At the PBEsol level, MnPt2Co (I4/mmm, no. 139) (remark: not the ground state) shows a lowest optical phonon at the zone centre (negative if imaginary) of 86.95 cm⁻¹.
According to the Bethe-Salpeter equation (on r²SCAN's bands), Cs2MgH4 (Pnma, no. 62) has a binding energy of the lowest singlet exciton by the Bethe-Salpeter equation of 1.087 eV, a height of the lowest singlet exciton above the lowest triplet of 312.7 meV, a best-polarised oscillator strength of the first bright exciton of 2.4 per nm³, a total oscillator strength of the first bright exciton of 0.80 per nm³, a separation of the lowest singlet from the first that isn't dark of 58 meV and a height of the first bright exciton above the lowest singlet of 58 meV.
According to r2SCAN, cubic Laves phase SrIr2 has a colour CIELAB (L*) of 88, a colour CIELAB (a*) of -3, a colour CIELAB (b*) of 5 and a colour CIELAB (C*) of 6.
At the r²SCAN+U+rVV10 level, MnAl2I2Cl6 (C2/m, no. 12) shows a mean Bader charge (Mn) of 1.39 e, a mean Bader charge (Al) of 2.40 e, a mean Bader charge (I) of -0.68 e and a mean Bader charge (Cl) of -0.81 e.